DFT results

[DFT (r2SCAN)] MgCo4Ga11 in P2/m: unit cell volume = 246.6 Å³, number of formula units Z = 1, volume per atom = 15.41 Å³
[HSE06+D3(BJ)] monoclinic C4Cl6 in C2/m: unit cell volume = 507.2 Å³, number of formula units Z = 2
[MACE-MPA-0 (machine-learned potential)] Y2C3N6 in C2/m: cell volume = 285.5 Å³, number of atoms in the cell = 22, volume per atom = 12.98 Å³
[r2SCAN+U] triclinic calcium copper manganese oxide Ca3Cu2Mn3O12 in P1: unit cell volume = 232.8 Å³, number of formula units Z = 1
[HSEsol] tetragonal Sc-Zr-Zn-In compound Sc8Zr2ZnIn in I4/mmm: unit cell volume (24 atoms) = 544.3 Å³
[WC] hexagonal C2SiZr in P63mc: unit-cell volume = 105.0 Å³, number of atoms in the cell = 8
[r2SCAN+U] orthorhombic CoLiMgMn2O8Zn in P212121: unit cell volume (Z = 4) = 547.1 Å³, volume per atom = 9.770 Å³
[DFT (r2SCAN)] Fe5Co4Sn in R-3m: volume of the unit cell (hexagonal axes, 30 atoms) = 372.9 Å³, volume per atom = 12.43 Å³
[hybrid DFT (HSE06)] monoclinic PbSSe3Zn3 in Cm: unit cell volume (16 atoms) = 401.6 Å³, volume per atom = 25.10 Å³
[DFT (PBEsol)] RuIr3 in Pm-3m: unit cell volume (4 atoms) = 55.43 Å³, volume per atom = 13.86 Å³
[DFT (r2SCAN)] tetragonal Fe-Pt compound Fe2Pt in I4/mmm: unit cell volume (6 atoms) = 79.38 Å³
[MS-B86bl] tetragonal Nb-Cu compound Nb3Cu4 in I4/mmm: cell volume V = 203.4 Å³, number of formula units Z = 2, volume per atom = 14.53 Å³
[rVV10] orthorhombic molybdenum oxide MoO3 in Cmcm: unit cell volume = 205.6 Å³, number of atoms in the cell = 16
[DFT (PBEsol)] TiVCN in P4/mmm: volume of the conventional unit cell = 36.20 Å³, number of formula units Z = 1
[DFT (r2SCAN)] cubic vanadium technetium cobalt silicide V2TcCo3Si2 in Pn-3m: conventional cell volume = 187.5 Å³, number of atoms in the cell = 16, volume per atom = 11.72 Å³
[vdW-DF-cx] zincblende HgSe: unit cell volume = 235.4 Å³, number of atoms in the cell = 8